Compound; Symmetry; System; Functional; Remark; Result
α-oxygen; C2/m; -; HISS; -; largest atomic spin magnetic moment 0.661 μ_B
ordered Ba0.5Sr0.5Te; R3m; point defect As_Te (site 2 of 2), on 1 of 14 sublattice sites; hybrid DFT (HSE06); doubtful: differences from other cells or methods may come from unequal k-meshes, smearings or other settings; largest atomic spin magnetic moment 0.301 μ_B
FrRuF6; R-3m; -; r²SCAN+rVV10; -; largest atomic spin magnetic moment 1.836 μ_B
AgMnO2; C2/m; -2% biaxial strain in the (100) plane; DFT (r2SCAN); not the ground state; "largest atomic spin magnetic moment 3.444 μ_B; strain energy E_s 6.357 meV per atom; mean in-plane stress σ_∥ (positive = tensile) -4.038 GPa"